RhSiTe3 (space group #148); r²SCAN+rVV10; bulk over shear modulus: 1.80; longitudinal sound speed: 3.16 km/s; transverse sound speed: 1.78 km/s; mean sound speed: 1.99 km/s; Debye temperature: 198 K; minimum lattice thermal conductivity: 0.42 W/(m K)
Ac3Ga5SnO14 (space group #150); r2SCAN; electron density of states mass: 0.35 m_e; effective density of conduction states at 300 K: 5.1e+18 per cm³; distance to the next conduction band: 1.88 eV; hole mass: 4.0 m_e; hole density of states mass: 6.6 m_e; effective density of valence states at 300 K: 4.3e+20 per cm³
Y2(CO3)3 (space group #199), Y_i, growth conditions most conducive to defect formation; r²SCAN with HSE06 band edges (remark: further charges may be stable); formation energy with Fermi level at valence band top (charge -3): 26.07 eV
Mg8NiPt2 (space group #71); r2SCAN; states at Fermi level with spin-orbit coupling: 0.32 per eV per atom; cohesive energy with spin-orbit coupling: 3.00 eV/atom
InAlTe3 (space group #11), [010]–[001] shear strain: +3.6%; LAK; calculated smallest direct gap: 1.046 eV
NaScGa2Cl6 (space group #14); r²SCAN+rVV10; energy above hull: 85 meV/atom; cohesive energy: 3.67 eV/atom; density: 2.84 g/cm³
HfSnSe2Te2 (space group #164), -3.6% uniaxial deformation along [0001], cell otherwise fixed; OFR2; density of states within about 0.2 eV of the Fermi level: 0.154 states/eV per atom
Co3Sn4 (space group #12); r2SCAN; nearest neighbours (Co–Co): 2.46 Å; nearest neighbours (Co–Sn): 2.50 Å
ZrNiGe (space group #62), electron carriers; r²SCAN with spin–orbit coupling (remark: The undoped crystal's own electrons and holes change the coefficient by 10 μV/K or more up to 10²¹ per cm³ at 300 K, up to 10²¹ at 600 K and up to 10²¹ at 900 K, and the second set's often at heavier doping and lower temperature too. Those values hang on the overlap, and on giving electrons and holes the same relaxation time. HSE06 gives these bands no gap); Seebeck coefficient at 600 K (doping 1e+18 per cm³): -53 μV/K; Seebeck coefficient at 600 K (doping 1e+19 per cm³): -54 μV/K; Seebeck coefficient at 600 K (doping 1e+20 per cm³): -59 μV/K; Seebeck coefficient at 600 K (doping 1e+21 per cm³): -81 μV/K
La3Sc2 (space group #166); r2SCAN; calculated band gap: 0.00 eV
C11H12N2O9 (space group #2); r²SCAN+rVV10; mean electron effective mass: 15.00 electron masses
PtZn3 (space group #139), (110) surface; r2SCAN; work function: 4.40 eV
Ba2PuS6 (space group P42/nmc); r²SCAN+rVV10 shifted to the HSE06 gap; refractive index at long wavelengths: 2.52; electronic permittivity: 6.36; refractive index at 589 nm: 2.85; birefringence at long wavelengths: 0.042; birefringence at 589 nm: 0.039; onset of direct absorption at 1 per μm: 1.64 eV
HfNb2Te2 (space group #139); r²SCAN+rVV10; field gradient Vzz (Hf): 22.1 ×10²¹ V/m²; field gradient's asymmetry (Hf): 0.00; quadrupole coupling size (Hf): 1801 MHz; highest NQR line (Hf): 386 MHz; field gradient Vzz (Nb): 1.08 ×10²¹ V/m²; field gradient's asymmetry (Nb): 0.00
NdBr2Cl (space group #63); r²SCAN+rVV10; volume: 28.7 Å³ per atom
Cd3TeS2 (space group #43); r²SCAN+rVV10 and r²SCAN; largest shear thickness coupling k2: 3.0 %; largest clamped film e31f: 0.27 C/m²; largest harvesting figure: 0.86 GPa